Calculated properties

trigonal W2Si3C5 [P3m1, trigonal]
functional: r2SCAN
unit cell volume (10 atoms): 113.6 Å³

CoNi5Cu4 [P4/mmm]
functional: SOGGA
unit cell volume (10 atoms): 106.2 Å³
volume per atom: 10.62 Å³

Ga5AlP4Sb2 [P3m1]
functional: r²SCAN0
unit cell volume: 271.4 Å³
number of formula units Z: 1
volume per atom: 22.62 Å³

Ta3Al3C [Fd-3m]
functional: r2SCAN
unit cell volume: 1616 Å³
number of atoms in the cell: 112
volume per atom: 14.43 Å³

monoclinic Al5InP3As3 [Pm, monoclinic]
functional: PBEsol
unit cell volume: 268.7 Å³
number of atoms in the cell: 12

α-TeO2 [P41212]
functional: PBEsol
unit cell volume (12 atoms): 174.1 Å³

ZnSnGe2O4 [I4mm]
functional: rev-vdW-DF2
unit cell volume (16 atoms): 238.4 Å³

monoclinic Mg2ZnO3 [C2/m, monoclinic]
functional: Hartree-Fock
unit cell volume (24 atoms): 225.6 Å³
volume per atom: 9.400 Å³

body-centered cubic cobalt metal
functional: LDA
unit cell volume: 20.40 Å³
number of atoms in the cell: 2

monoclinic Hf5VC6 [C2/m, monoclinic]
functional: PBEsol
unit cell volume (24 atoms): 280.3 Å³
volume per atom: 11.68 Å³

MgO [F-43m]
functional: SG4
unit cell volume: 95.30 Å³
number of formula units Z: 4

orthorhombic TaRhS4 [Pmn21, orthorhombic]
functional: r²SCAN+rVV10
unit cell volume: 463.2 Å³
number of formula units Z: 4

cubic SrZrO3 [Pm-3m]
functional: r2SCAN
unit cell volume (5 atoms): 71.35 Å³
volume per atom: 14.27 Å³

cubic strontium [Fm-3m, cubic]
functional: PBEsol
unit cell volume: 208.0 Å³
number of atoms in the cell: 4

orthorhombic Ra2MnSiO6 [Pmc21, orthorhombic]
functional: r²SCAN+U
unit cell volume: 322.0 Å³
number of formula units Z: 2
volume per atom: 16.10 Å³

Sr2LaNbO6 [C2/m]
functional: r2SCAN
unit cell volume (20 atoms): 303.6 Å³